DFT results

DFT (r2SCAN) run on Al7NiLa2Ge4 [P-421m] finished: energy above hull = 12 meV/atom, cohesive energy = 4.31 eV/atom, states at Fermi level = 0.23 per eV per atom, unenhanced Sommerfeld coefficient = 7.6 mJ/(mol K²), density = 4.94 g/cm³
DFT (r2SCAN) run on ZnSrC [C2/m] finished: energy above hull = 55 meV/atom, cohesive energy = 3.78 eV/atom, states at Fermi level = 0.40 per eV per atom, unenhanced Sommerfeld coefficient = 2.85 mJ/(mol K²), density = 4.11 g/cm³
DFT (r2SCAN) run on GaMg2 [P-62c] finished: energy above hull = 0.0 meV/atom, cohesive energy = 2.24 eV/atom, states at Fermi level = 0.29 per eV per atom, unenhanced Sommerfeld coefficient = 2.07 mJ/(mol K²), density = 3.33 g/cm³ [observed: density 3.25 g/cm³ (single crystal, X-ray density)]
DFT (r2SCAN) run on SnVNb6 [Cmmm] finished: energy above hull = 62 meV/atom, cohesive energy = 5.88 eV/atom, states at Fermi level = 0.84 per eV per atom, unenhanced Sommerfeld coefficient = 15.84 mJ/(mol K²), density = 8.47 g/cm³, formation energy with spin-orbit coupling = -0.069 eV/atom